{"formula": "Sr2FeB2O6", "sg": "P21/c", "xc": "PBE+U", "volume of the unit cell (Z = 2) [Å³]": 290.6, "volume per atom [Å³]": 13.21}
{"formula": "C14H30CoN2O16", "sg": "P-1", "xc": "r2SCAN+U+rVV10", "volume of the unit cell [Å³]": 506.5, "number of atoms in the cell": 63, "volume per atom [Å³]": 8.040}
{"formula": "BaHfTi2O7", "sg": "Imma", "xc": "r²SCAN", "volume of the unit cell [Å³]": 542.0, "number of formula units Z": 4, "volume per atom [Å³]": 12.32}
{"formula": "InOBr", "sg": "Fddd", "xc": "r2SCAN+D3(BJ)-ATM", "volume of the unit cell (48 atoms) [Å³]": 856.3}